Computed values

AgF$_{6}$IrZn (space group P$\bar{3}$1c, #163), 300 K
functional: r²SCAN
intragrain lattice thermal conductivity along a for a grain size of 100 nm: 1.7 W/(m·K)
κ$_{L}$ along b in a single 100 nm grain: 1.7 W/(m·K)
phonon thermal conductivity in the c direction inside one 100 nm grain: 0.75 W/(m·K)

LaPS (space group Pnma, #62), 600 K
functional: r²SCAN
remark: metallic, and in good metals electrons carry most of the heat; the lattice part leaves out scattering by electrons, so may be too high
intragrain lattice thermal conductivity along a for a grain size of 100 nm: 1.2 W/(m·K)
κ$_{L}$ along b in a single 100 nm grain: 3.9 W/(m·K)
phonon thermal conductivity in the c direction inside one 100 nm grain: 2.7 W/(m·K)

AgBa$_{2}$O$_{8}$P$_{2}$ (space group C2/m, #12), 600 K
functional: r²SCAN
intragrain lattice thermal conductivity along a for a grain size of 100 nm: 1.3 W/(m·K)
κ$_{L}$ along b in a single 100 nm grain: 1.5 W/(m·K)
phonon thermal conductivity in the c direction inside one 100 nm grain: 1.1 W/(m·K)

U2ZrS5 (space group Pnma), at 600 K
functional: r²SCAN
intragrain lattice thermal conductivity along a for a grain size of 100 nm: 0.69 W/(m·K)
κ$_{L}$ along b in a single 100 nm grain: 1.3 W/(m·K)
phonon thermal conductivity in the c direction inside one 100 nm grain: 0.91 W/(m·K)

Ge$_{2}$S$_{3}$Sb (space group P2$_{1}$/m, #11), 300 K
functional: r2SCAN+rVV10
remark: metallic, and in good metals electrons carry most of the heat; the lattice part leaves out scattering by electrons, so may be too high
intragrain lattice thermal conductivity along a for a grain size of 100 nm: 0.50 W/(m·K)
κ$_{L}$ along b in a single 100 nm grain: 4.3 W/(m·K)
phonon thermal conductivity in the c direction inside one 100 nm grain: 0.61 W/(m·K)

AgMgO$_{6}$Pt$_{2}$ (space group Cmmm, #65), 300 K
functional: r²SCAN
intragrain lattice thermal conductivity along a for a grain size of 100 nm: 8.0 W/(m·K)
κ$_{L}$ along b in a single 100 nm grain: 6.1 W/(m·K)
phonon thermal conductivity in the c direction inside one 100 nm grain: 17 W/(m·K)

RuPSe (space group P21/c), at 300 K
functional: r²SCAN
intragrain lattice thermal conductivity along a for a grain size of 100 nm: 13 W/(m·K)
κ$_{L}$ along b in a single 100 nm grain: 14 W/(m·K)
phonon thermal conductivity in the c direction inside one 100 nm grain: 14 W/(m·K)

CuO$_{7}$P$_{2}$Pb (space group P2$_{1}$/c, #14), 300 K
functional: r²SCAN
intragrain lattice thermal conductivity along a for a grain size of 100 nm: 0.78 W/(m·K)
κ$_{L}$ along b in a single 100 nm grain: 1.5 W/(m·K)
phonon thermal conductivity in the c direction inside one 100 nm grain: 1.2 W/(m·K)